DFT results

At the r2SCAN+rVV10 level, C₁₂H₈Cl₂N₄Ni (space group Fdd2) shows a 1s-projected electron count per H site in the occupied bands of 0.7, a VBM-referenced center of mass of the occupied H 1s partial DOS of -6.47 eV, a 3p-projected electron count per Cl site in the occupied bands of 5.6 and a VBM-referenced center of mass of the occupied Cl 3p partial DOS of -2.11 eV. According to r2SCAN, BiPtInO₆ (space group P4₂nm) has a Drude plasma frequency of 0.51 eV, a root-mean-square Fermi velocity of 1.89 ×10⁵ m/s, a resistivity–mean free path product (ρλ) of 514 ×10⁻¹⁶ Ω m², an ω_p,min of 0.50 eV, a largest principal plasma frequency of 0.51 eV and a product of resistivity and electron mean free path along the most favourable axis of 456 ×10⁻¹⁶ Ω m². At the r2SCAN+rVV10 level, Fm-3m CdF2(110) on Pna21 CdP2(100) shows a work of separation (WoS) of 0.95 J/m2, a smallest cross-interface atomic separation of 2.31 angstrom and an interfacial dipole energy of -0.21 eV. According to r2SCAN+U, PbFeO(BO3) (space group Pnma) has an average phonon frequency of the Pb atoms of 87 1/cm, an average phonon frequency of the Fe atoms of 244 1/cm, an average phonon frequency of the B atoms of 878 1/cm and an average phonon frequency of the O atoms of 470 1/cm. At the r2SCAN+U level, delafossite copper scandium oxide (space group R-3m) (temperature: 300, grain: 20) shows a r²SCAN+U Boltzmann transport lattice thermal conductivity κ_lat along [001] at room temperature of 31.55 W/mK. At the r2SCAN+SOC level, Pb2BiSbO8 (space group Cmmm) shows a r²SCAN bandgap including SOC of 0.42 eV. According to PBEsol+DMFT, the (100) surface of FePd₆Zn₅ (space group C2/m) (19.6 Å film) has a maximum PM-phase persistent d-shell moment of 2.768 μB and a largest instantaneous d-electron local moment of 2.864 μB. At the HSE06 level, AgMg(SO₄)₂ (space group P-1) shows a largest unsigned sphere-projected magnetic moment among silver sites of 0.48 μB.